revTPSS predicts that indium antimonide-I has a unit cell volume of 280.4 Å³, a number of formula units Z of 4 and a volume per atom of 35.05 Å³.
r²SCAN gives Au3Cu in Pm-3m a cell volume V (Z = 1) of 64.54 Å³ and a volume per atom of 16.13 Å³.
GGA-PBE gives SiC (silicon carbide) in P3m1 a cell volume of 104.9 Å³ and a number of atoms in the cell of 10.
PET-MAD-S 1.6+D3(BJ) (machine-learned potential) gives Cd2Hg2SeTe3 in Cm a cell volume of 531.4 Å³, a number of atoms in the cell of 16 and a volume per atom of 33.21 Å³.
GGA-PBEsol predicts that NaSb in P4/mmm has a unit cell volume (Z = 1) of 50.39 Å³.
PET-OMat-S (machine-learned potential) gives HfNiGe2 in P21/m a volume of the conventional unit cell of 128.2 Å³ and a number of atoms in the cell of 8.
GGA-PBEsol predicts that Ba2BiInS5 in Cmc21 has a unit cell volume of 958.9 Å³, a number of atoms in the cell of 36 and a volume per atom of 26.64 Å³.
PET-MAD-S 1.6 (machine-learned potential) predicts that ZnGeTi2O6 in R3 has a cell volume (hexagonal axes) of 330.9 Å³ and a number of formula units Z of 3.
PET-OMat-S (machine-learned potential) predicts that Sr2TiNbO6 in P4/mmm has a unit cell volume of 130.2 Å³, a number of formula units Z of 1 and a volume per atom of 13.02 Å³.
r²SCAN+U predicts that MnSb3(PO4)6 in P1 has a volume of the unit cell (34 atoms) of 443.0 Å³.
r²SCAN predicts that SrNiGe2 in Cmcm has a unit-cell volume of 315.8 Å³ and a number of atoms in the cell of 16.
r²SCAN predicts that FeCoBe in I4mm has a cell volume of 60.90 Å³, a number of formula units Z of 2 and a volume per atom of 10.15 Å³.
BLYP predicts that RhCuAl2 in P4mm has a unit cell volume (Z = 1) of 59.08 Å³.
PET-OMat-S+D3(BJ) (machine-learned potential) predicts that ZrWAg2S4 in P3m1 has a unit cell volume (Z = 1) of 147.9 Å³.
r²SCAN gives InGa2AlN2P2 in Pm a unit cell volume of 131.1 Å³ and a number of formula units Z of 1.
r²SCAN+rVV10 predicts that Mg2TeS in R3m has a cell volume (hexagonal axes, 12 atoms) of 330.8 Å³.
PET-MAD-S 1.6 (machine-learned potential) predicts that rock-salt indium monoselenide in Fm-3m has a cell volume (Z = 4) of 201.9 Å³.
r²SCAN+rVV10 gives WSi2O7 in C2 a conventional cell volume (160 atoms) of 2248 Å³.
r²SCAN+D3(BJ) gives C20H16Br2 in P-1 a volume of the conventional unit cell (Z = 1) of 389.4 Å³ and a volume per atom of 10.25 Å³.
MACE-MPA-0 (machine-learned potential) gives half-Heusler TiPtSn in F-43m a conventional cell volume (12 atoms) of 241.7 Å³.
r²SCAN predicts that Cu2PSe3 in Imm2 has a volume of the unit cell of 246.6 Å³ and a number of atoms in the cell of 12.
r²SCAN predicts that KRhCd3 in Imma has a cell volume V of 553.0 Å³ and a number of atoms in the cell of 20.
GGA-PBE predicts that bromargyrite (silver bromide) has a unit-cell volume (8 atoms) of 199.0 Å³ and a volume per atom of 24.88 Å³.
GGA-PBE predicts that In5GaAl2P8 in Amm2 has a unit cell volume of 773.7 Å³ and a number of formula units Z of 2.